DFT results

At the r2SCAN level, ScMgAu6 [C2/m] shows a spectral reflectance R(λ) at 450 nm of 53 %, a spectral reflectance R(λ) at 550 nm of 60 %, a spectral reflectance R(λ) at 633 nm of 63 % and a spectral reflectance R(λ) at 650 nm of 63 %.

At the r2SCAN level, intermetallic SrPdAuZn [R3m, no. 160] shows a spectral reflectance R(λ) at 450 nm of 47 %, a spectral reflectance R(λ) at 550 nm of 56 %, a spectral reflectance R(λ) at 633 nm of 66 % and a spectral reflectance R(λ) at 650 nm of 68 %.

At the r2SCAN level, Zn [R-3m] shows a spectral reflectance R(λ) at 450 nm of 83 %, a spectral reflectance R(λ) at 550 nm of 75 %, a spectral reflectance R(λ) at 633 nm of 72 % and a spectral reflectance R(λ) at 650 nm of 71 %.

At the r2SCAN level, intermetallic BaPtIn [C2/m, no. 12] shows a spectral reflectance R(λ) at 450 nm of 44 %, a spectral reflectance R(λ) at 550 nm of 50 %, a spectral reflectance R(λ) at 633 nm of 53 % and a spectral reflectance R(λ) at 650 nm of 53 %.